DFT results

Sr2PbO4-type cadmium orthostannate
functional: PBEsol
lowest optical-branch frequency at the BZ center (negative for an imaginary mode): 73.86 cm-1
lattice thermal conductivity (κxx + κyy + κzz)/3 at room temperature: 6.138 W/mK
Tr(κL)/3 at room temperature with zero isotopic mass variance: 6.194 W/mK

Ag2CdGeTeSe3 (Cm), substitutional F impurity at the Te site (FTe)
functional: HSE06
transition level ε(+/0) measured from the VBM: 0.69 eV
transition level ε(+/0) measured down from the CBM: 0.01 eV

LaNi2Si2 (I4/mmm)
functional: r2SCAN
Im ε_inter at ħω = 0.5 eV: 53
Im ε_inter at ħω = 0.75 eV: 28
Im ε_inter at ħω = 1 eV: 16
Im ε_inter at ħω = 1.25 eV: 13
Im ε_inter at ħω = 1.5 eV: 8.8
Im ε_inter at ħω = 2 eV: 12

In2SSe2 (Immm), cell parameters taken from Sc2SSe2
functional: r2SCAN
calculated Eg^dir: 0.728 eV